First-principles data

Compound	Symmetry	Theory	Result
cubic Co₁₅Ga₁₆Sn	Fm3̄m, No. 225	r2SCAN meta-GGA	mass density 8.99 g/cm³; energy relative to the most stable decomposition products 103 meV/atom; atomization energy per atom 3.82 eV/atom; D(EF) 0.30 per eV per atom
tetragonal La₂Ni₄Sn₃Sb	P4̄m2, No. 115	r2SCAN meta-GGA	mass density 8.09 g/cm³